Calculated properties

Task: estimate the PBEsol result for orthorhombic Gd<sub>2</sub>O<sub>5</sub>Zr (Cmcm, No. 63) (remark: other calculations of this phase find no net moment).
Answer: magnetic moment per formula unit 14.0 μB

Task: estimate the PBEsol result for Na2FeRuSe6 (R-3) (remark: another spin order may be lower).
Answer: total magnetic moment 2.34 μB per formula unit

Q: What does PBEsol give for rhombohedral Co<sub>3</sub>PtS<sub>2</sub>Si (R-3m, No. 166) (remark: another spin order may be lower)?
A: The total spin moment is 2.51 μB per formula unit.

Q: What does r2SCAN give for orthorhombic Er<sub>3</sub>Pt<sub>2</sub>Si<sub>3</sub> (Cmcm, No. 63) (remark: 4f moments left out)?
A: The magnetic moment is 0.00 μB/formula unit.